Computed values

r2SCAN gives Ti$_2$CoPd$_5$ in I4/mmm, tetragonal a unit cell volume (16 atoms) of 229.3 Å³.

PBEsol gives MgHg2SSe2 in Cm a unit cell volume of 321.5 Å³ and a number of atoms in the cell of 12.

r2SCAN gives In5P4Sb in Cm a unit cell volume (20 atoms) of 548.5 Å³ and a volume per atom of 27.42 Å³.

r2SCAN predicts that Ca$_2$Pt$_2$Cd in Immm, orthorhombic has a unit cell volume of 222.6 Å³, a number of atoms in the cell of 10 and a volume per atom of 22.26 Å³.

PBEsol gives Na2BeGeS4 in I-4 a unit cell volume of 326.1 Å³, a number of atoms in the cell of 16 and a volume per atom of 20.38 Å³.

r2SCAN+rVV10 predicts that GeTa2Te6 in P21/c has a unit cell volume of 1022 Å³ and a number of formula units Z of 4.

r2SCAN+D4 predicts that AgTlO2 in C2/m has a unit cell volume of 128.9 Å³ and a number of formula units Z of 2.

r2SCAN predicts that HgZn3S2Se2 in Cmm2 has a unit cell volume of 361.9 Å³, a number of atoms in the cell of 16 and a volume per atom of 22.62 Å³.

r2SCAN+D3(BJ) gives C4H9NO2Te in P-1 a unit cell volume of 328.2 Å³ and a number of atoms in the cell of 34.

r2SCAN gives fcc Yb in Fm$\bar{3}$m, cubic a unit cell volume (4 atoms) of 155.1 Å³ and a volume per atom of 38.78 Å³.

PET-MAD-S 1.6+D3(BJ) (machine-learned potential) gives Al$_4$Te$_2$SeS in P31m, trigonal a unit cell volume of 654.3 Å³, a number of formula units Z of 3 and a volume per atom of 27.26 Å³.

r2SCAN predicts that Nb$_3$N$_4$ in P$\bar{3}$, trigonal has a unit cell volume of 477.1 Å³ and a number of formula units Z of 6.

r2SCAN+rVV10 predicts that YBiCo2Se5 in P21/m has a unit cell volume of 916.2 Å³ and a number of formula units Z of 4.

r2SCAN predicts that NiAgAl$_4$ in P4/mmm, tetragonal has a unit cell volume (6 atoms) of 100.1 Å³.

r2SCAN gives RbB$_3$H$_8$ in Cmcm, orthorhombic a unit cell volume (Z = 4) of 499.2 Å³.

SevenNet-0 (machine-learned potential) gives Cu7Cd in Fm-3m a unit cell volume (32 atoms) of 414.7 Å³.

r2SCAN+rVV10 gives antifluorite Rb$_2$Se in Fm$\bar{3}$m, cubic a unit cell volume (Z = 4) of 508.1 Å³.

r2SCAN predicts that In$_3$BN$_3$P in P3m1, trigonal has a unit cell volume of 118.8 Å³, a number of formula units Z of 1 and a volume per atom of 14.85 Å³.

PBEsol predicts that RhF$_3$ in R$\bar{3}$c, rhombohedral has a unit cell volume (hexagonal axes) of 279.9 Å³, a number of formula units Z of 6 and a volume per atom of 11.66 Å³.

PET-OMat-S (machine-learned potential) gives CrTiS$_4$ in Cmmm, orthorhombic a unit cell volume of 223.5 Å³ and a number of formula units Z of 2.

PBEsol predicts that anatase TiO2 in I41/amd has a unit cell volume (Z = 4) of 135.8 Å³.

PET-OMat-S (machine-learned potential) gives Ti2Si in I4/mcm a unit cell volume of 187.4 Å³ and a number of atoms in the cell of 12.

SevenNet-0+D3(BJ) (machine-learned potential) gives Mg$_4$H$_2$O$_5$ in P$\bar{3}$m1, trigonal a unit cell volume of 95.38 Å³ and a number of formula units Z of 1.

r2SCAN gives LaZrCo$_2$Pb$_2$ in P$\bar{3}$m1, trigonal a unit cell volume (Z = 1) of 131.1 Å³ and a volume per atom of 21.85 Å³.